Computed values

At the r2SCAN+rVV10 level, Fm-3m CaF2(110) on Fd-3m Ca2Nb2O7(110) shows a work of separation per unit area of 0.990 J/m², a shortest nearest-neighbor distance across the interface of 2.11 Å and an interface dipole potential step ΔV of -0.907 eV. At the LAK level, Sr4PtAu [P4/mmm] (remark: doubtful: it includes the strain energy of another functional's geometry) shows a formation enthalpy of -0.67 eV/atom. At the r2SCANh level, Mg4Nb2O9 [P-3c1] shows an ε(0) of 12.9. In the lab, Mg4Nb2O9 (P-3c1) shows a static permittivity of 11 (ceramic, at microwave frequency). According to r2SCAN+rVV10 with HSE06 band edges, NaCl (100) on BaSrTi2O6 (110) [perovskite (100)] has an E_v(NaCl) - E_v(BaSrTi2O6) of -0.171 eV and an E_c(NaCl) - E_c(BaSrTi2O6) of 3.21 eV. At the DFT-PBEsol level, a (100) slab of ordered In0.4Ga0.6Sb [#119] (6.7 Å thick) shows a specific surface energy of 0.52 J/m². At the r2SCAN with HSE06 band edges level, substitutional Li on the Mg site (Li_Mg) in Ga4MgO7 [#15] (Δμ at the growth limit of lowest defect ΔH_f) (remark: further charges may be stable) shows a formation energy with the Fermi level at midgap of 1.69 eV. According to DFT-r2SCAN, Ca5YbO6 [C2/m] has a mean atomic volume of 13.8 Å3/atom. At the DFT-HSE06 level, a (110) slab of GaZnPdRu [#216] (6.4 Å thick) shows a calculated band gap of 0.00 eV. At the Boltzmann equation in r2SCAN+rVV10 level, ordered In0.25Al0.75Sb [#215] shows an off-diagonal share of the lattice thermal conductivity at room temperature from r2SCAN Boltzmann transport of 0.64 %, a ratio of κ_L in the most conductive direction to that in the least conductive at room temperature (Boltzmann transport, r²SCAN) of 1.00, a minimum principal component of κ_ph(300 K) from the BTE at the r²SCAN level of 20.96 W/mK, a mean ratio of phonon line width to phonon frequency at room temperature (DFT-BTE, r2SCAN) of 0.35 % and a r2SCAN BTE lattice thermal conductivity at room temperature, averaged over x, y and z of 20.96 W/mK. According to DFT-HSE06, the Ti interstitial (Ti_i) in a-ZrO2 (mean of the individual site values) (remark: this method failed its lab check; a learned potential made the glass; the carrier often lies away from the defect) has a transition level (2+/0) above E_v of 4.42 eV and a transition level (2+/0) below E_c of 0.79 eV. According to r2SCAN+SOC, holes in BaNbF7 [P21/m] (remark: The holes are so heavy that they may hop rather than move in bands, which the calculation assumes) has a Seebeck coefficient at 900 K and a carrier concentration of 1e+18 cm⁻³ of 871 μV/K, a Seebeck coefficient at 900 K and a carrier concentration of 1e+19 cm⁻³ of 672 μV/K, a Seebeck coefficient at 900 K and a carrier concentration of 1e+20 cm⁻³ of 474 μV/K and a Seebeck coefficient at 900 K and a carrier concentration of 1e+21 cm⁻³ of 276 μV/K. According to DFT-PBEsol, Mn substituting for Ti (site 2 of 2) in La4Ti3O12 [R-3] (1 in 6) (remark: doubtful: differences from other cells or methods may come from unequal k-meshes, smearings or other settings) has a maximum local spin moment of 2.402 μ_B. At the DFT-PBEsol level, Cu2Pt3 [#166] (at 8 GPa) shows a lowest optical phonon frequency at Γ (imaginary shown as negative) of 50.11 cm^-1. According to SevenNet-0 (machine-learned potential), ZrNb2Ba3O9 [#164] has an elastic stiffness c44 of 82.02 GPa, a Poisson's ratio (Hill) of 0.295, a speed of sound (longitudinal, polycrystalline) of 6.324 km s⁻¹, a transverse wave speed c_T in a polycrystalline solid of 3.408 km s⁻¹ and a Debye temperature derived from elastic moduli of 462.7 K. According to DFT-r2SCAN, Sn2AuTi8 [#12] has a DOS at the Fermi level (SOC included) of 0.70 per eV per atom. At the r2SCAN+SOC level, Ti5FeSb3 [P63/mcm] shows a μ_orb of Fe (spins ∥ c) of 0.047 μ_B. At the DFT-r2SCAN level, Ga2Ag2Mg2Ba [#166] shows a ⟨V_Bader⟩(Ba) of 30.6 Å3, a ⟨V_Bader⟩(Mg) of 7.1 Å3, a ⟨V_Bader⟩(Ag) of 28.8 Å3 and a ⟨V_Bader⟩(Ga) of 30.3 Å3. At the r2SCAN+U level, a (110) slab of MnCa2F6 [#136] shows a valence band maximum below the vacuum level of 5.91 eV. According to DFT-r2SCAN, Ga4AgMg5 [#123] has a 11 component of the elastic stiffness tensor in Voigt notation of 59.3 GPa, a 12 component of the elastic stiffness tensor in Voigt notation of 57.3 GPa, a 13 component of the elastic stiffness tensor in Voigt notation of 52.7 GPa, a 33 component of the elastic stiffness tensor in Voigt notation of 64.8 GPa, a 44 component of the elastic stiffness tensor in Voigt notation of 30.1 GPa and a 66 component of the elastic stiffness tensor in Voigt notation of 29.6 GPa. At the r2SCAN+U level, Ba2MnB2O6 [#166] (300 K) shows a Λ_median of heat-carrying phonons of 2.2 nm, a median heat-carrier speed of 2.1 km s⁻¹ and a median relaxation time of heat-carrying phonons of 0.85 ps. According to DFT-HSE06, RbEu(NH2)3 [C2/c] has a calculated minimum direct band gap of 0.55 eV. At the DFT-r2SCAN level, Zn8Fe4Zr [#139] shows a n(Zr 4d) per atom summed over filled states of 3.5, a normalized first moment of the occupied Zr 4d projected density of states about E_F of -1.98 eV, a n(Fe 3d) per atom summed over filled states of 6.9, a normalized first moment of the occupied Fe 3d projected density of states about E_F of -2.61 eV, a n(Zn 3d) per atom summed over filled states of 10 and a normalized first moment of the occupied Zn 3d projected density of states about E_F of -7.47 eV. At the DFT-r2SCAN level, K2Zn3Se4O12 [#15] shows a 46 component of the elastic stiffness tensor in Voigt notation of -3.0 GPa. According to the bands' velocities (r2SCAN, with PBEsol's spin-orbit correction), Zr4B4BiS [#187] (spin-orbit: if heavy) has a r2SCAN plasma energy including any spin-orbit correction of 4.25 eV. According to r2SCAN+U, MnGe(SO4)3 [R3c] has a 11 component of the elastic stiffness tensor in Voigt notation of 90.6 GPa, a 12 component of the elastic stiffness tensor in Voigt notation of 28.6 GPa, a 13 component of the elastic stiffness tensor in Voigt notation of 80.1 GPa, a 33 component of the elastic stiffness tensor in Voigt notation of 166 GPa, a 44 component of the elastic stiffness tensor in Voigt notation of 55.2 GPa and a 14 component of the elastic stiffness tensor in Voigt notation of -17.5 GPa. At the r2SCAN+U level, Ba2Ac2Fe4O11 [Cmmm] shows a mean atomic volume of 13.4 Å3/atom. At the PBEsol+DMFT level, GaCoBa2 [#160] (at the lattice parameters of Ba2PtGa) shows a largest long-lived d-shell local moment in the paramagnetic state of 0.534 μ_B, a largest equal-time local magnetic moment of any d shell of 1.490 μ_B and a quasiparticle mass renormalization of 1.434. According to r2SCAN+U, AlCuAgF6 [#15] has a mean atomic volume of 13.1 Å3/atom. At the DFT-r2SCAN level, Ni11Zr35HfN12Po [#1] shows a mean atomic volume of 16.4 Å3/atom. According to DFT-r2SCAN, ordered Ba0.5Sr0.5Pd2Ge [#187] has a bandwidth of hyperbolic dispersion of 0.78 eV and an average interband contribution to Im(ε) in the 800–2500 nm range of 6.2. At the DFT-r2SCAN level, InHgPTe [#160] shows a formation enthalpy of -0.23 eV/atom. At the r2SCAN+rVV10 with HSE06 band edges level, Te on Bi's site in BiSbTe3 [P2/m] (in the growth that favours it most) (remark: further charges may be stable) shows a formation energy with the Fermi level at midgap of 0.64 eV.